ScGeSe3 [Cmc21]
functional: HSE06+D3
unit cell volume: 452.4 Å³
number of atoms in the cell: 20

Hf3ZrSe6Te2 [Cm]
functional: HSE06+D3
unit cell volume: 651.4 Å³
number of atoms in the cell: 24

Ag₂Mn(CO₃)₂ [R3̄, No. 148]
functional: r²SCAN+U+rVV10
unit cell volume (hexagonal axes, Z = 3): 374.6 Å³

vanadium(III) oxybromide [I4/m, No. 87]
functional: DFT (PBE)
unit cell volume: 419.8 Å³
number of atoms in the cell: 24

CsCaSb [P63/mmc]
functional: DFT (PBE)
unit cell volume (6 atoms): 286.1 Å³
volume per atom: 47.69 Å³

nickel chromium selenide Ni₄CrSe₈ [F4̄3m, No. 216]
functional: PET-OMat-S (machine-learned potential)
remark: not the ground state
unit cell volume (Z = 4): 1023 Å³

SnSi2Ge3N8 [Pm]
functional: PET-OMAD-S (machine-learned potential)
unit cell volume: 170.9 Å³
number of formula units Z: 1

Pb₆S₅Se [C2/m, No. 12]
functional: DFT (PBEsol)
unit cell volume (24 atoms): 628.1 Å³

W-Mo-Pt compound WMoPt₂ [Pmmm, No. 47]
functional: DFT (PBEsol)
unit cell volume: 59.96 Å³
number of formula units Z: 1

InAl₃P₂As₂ [Pmm2, No. 25]
functional: DFT (PBEsol)
unit cell volume (8 atoms): 182.2 Å³
volume per atom: 22.78 Å³

Co-Pt-Ni compound Co₂PtNi [I4/mmm, No. 139]
functional: PET-OMat-S (machine-learned potential)
unit cell volume (8 atoms): 97.29 Å³

Ca2MgH6 [P-3m1]
functional: SCAN
unit cell volume (Z = 1): 92.89 Å³
volume per atom: 10.32 Å³

manganese iron nickel germanide Mn₃FeNi₂Ge₂ [Fmmm, No. 69]
functional: DFT (PBEsol)
unit cell volume: 372.7 Å³
number of formula units Z: 4
volume per atom: 11.65 Å³

KInSe2 [I4/mcm]
functional: r²SCAN+rVV10
unit cell volume (Z = 4): 445.6 Å³

ScGaZnO4 [R3m]
functional: DFT (PBEsol)
unit cell volume (hexagonal axes): 235.7 Å³
number of formula units Z: 3
volume per atom: 11.22 Å³

lithium strontium palladium hydride LiSr₂PdH₆ [P4/mmm, No. 123]
functional: r2SCAN meta-GGA
unit cell volume (10 atoms): 113.3 Å³